Calculated properties

Task: estimate the r2SCAN result for the Sc-Zn-Ga compound Sc<sub>4</sub>Zn<sub>2</sub>Ga<sub>5</sub> (P2/m, No. 10).
Answer: E_above_hull 128 meV/atom, cohesion energy 3.53 eV per atom, density of states at the Fermi level 0.64 per eV per atom, γ<sub>band</sub> 16.5 mJ/(mol K²) and density 5.55 g/cm^3

Q: What does r2SCAN give for the Rh-Pt-Sn compound RhPtSn<sub>2</sub> (P-3m1, No. 164)?
A: The E_above_hull is 0.0 meV/atom, the cohesion energy is 4.98 eV per atom, the density of states at the Fermi level is 0.38 per eV per atom, the γ<sub>band</sub> is 3.56 mJ/(mol K²), the density is 11.32 g/cm^3 and the SOC-corrected formation energy is -0.544 eV per atom.

Task: estimate the r2SCAN+rVV10 result for Tl3InU2Se6 (C2/m).
Answer: E_above_hull 36 meV/atom, cohesion energy 4.16 eV per atom, density of states at the Fermi level 0.28 per eV per atom, γ<sub>band</sub> 8.0 mJ/(mol K²), density 8.00 g/cm^3 and SOC-corrected formation energy -0.951 eV per atom

Q: What does r2SCAN give for the Sr-Rh-Sn compound Sr<sub>2</sub>Rh<sub>3</sub>Sn (R-3m, No. 166)?
A: The E_above_hull is 0.0 meV/atom, the cohesion energy is 4.36 eV per atom, the density of states at the Fermi level is 0.55 per eV per atom, the γ<sub>band</sub> is 7.80 mJ/(mol K²), the density is 8.11 g/cm^3 and the SOC-corrected formation energy is -0.498 eV per atom.

Task: estimate the r2SCAN result for YCuZn11 (C2/m).
Answer: E_above_hull 9 meV/atom, cohesion energy 2.09 eV per atom, density of states at the Fermi level 0.23 per eV per atom, γ<sub>band</sub> 7.2 mJ/(mol K²) and density 7.49 g/cm^3

Q: What does r2SCAN give for CaLa2YIr (P4/mmm)?
A: The E_above_hull is 77 meV/atom, the cohesion energy is 4.61 eV per atom, the density of states at the Fermi level is 1.33 per eV per atom, the γ<sub>band</sub> is 15.65 mJ/(mol K²), the density is 5.50 g/cm^3 and the SOC-corrected formation energy is -0.359 eV per atom.

Task: estimate the r2SCAN result for yttrium silver oxide (YAgO) (P4/nmm, No. 129).
Answer: E_above_hull 81 meV/atom, cohesion energy 5.46 eV per atom, density of states at the Fermi level 0.09 per eV per atom, γ<sub>band</sub> 0.60 mJ/(mol K²) and density 6.41 g/cm^3

Task: estimate the r2SCAN+rVV10 result for O1 Se2 Sn1 Y1 (P4/nmm, No. 129).
Answer: E_above_hull 34 meV/atom, cohesion energy 5.14 eV per atom, density of states at the Fermi level 0.12 per eV per atom, γ<sub>band</sub> 1.40 mJ/(mol K²), density 5.70 g/cm^3 and SOC-corrected formation energy -1.926 eV per atom

Q: What does r2SCAN give for the Rh-Ir-Sn compound RhIr<sub>2</sub>Sn<sub>4</sub> (R-3m, No. 166)?
A: The E_above_hull is 43 meV/atom, the cohesion energy is 4.97 eV per atom, the density of states at the Fermi level is 0.36 per eV per atom, the γ<sub>band</sub> is 5.95 mJ/(mol K²), the density is 11.26 g/cm^3 and the SOC-corrected formation energy is -0.285 eV per atom.

Task: estimate the r2SCAN result for Ge1 S2 Si1 Y4 (I-4m2, No. 119).
Answer: E_above_hull 10 meV/atom, cohesion energy 5.54 eV per atom, density of states at the Fermi level 0.15 per eV per atom, γ<sub>band</sub> 2.80 mJ/(mol K²) and density 4.62 g/cm^3

Task: estimate the r2SCAN result for Ba₂HfIrO₆ (R3̄m, #166).
Answer: E_above_hull 69 meV/atom, cohesion energy 6.15 eV per atom, density of states at the Fermi level 0.34 per eV per atom, γ<sub>band</sub> 8.1 mJ/(mol K²), density 8.51 g/cm^3 and SOC-corrected formation energy -2.704 eV per atom

Q: What does r2SCAN give for the Mn-Ni-Rh-In compound MnNiRhIn (F-43m, No. 216)?
A: The E_above_hull is 40 meV/atom, the cohesion energy is 4.30 eV per atom, the density of states at the Fermi level is 0.27 per eV per atom, the γ<sub>band</sub> is 2.52 mJ/(mol K²) and the density is 9.41 g/cm^3.